NbInBa4O8 (space group No. 65), electrons | r²SCAN + spin-orbit coupling | Seebeck coefficient at 600 K (doping 1e+18 per cm³): -656 μV/K | Seebeck coefficient at 600 K (doping 1e+19 per cm³): -458 μV/K | Seebeck coefficient at 600 K (doping 1e+20 per cm³): -268 μV/K | Seebeck coefficient at 600 K (doping 1e+21 per cm³): -122 μV/K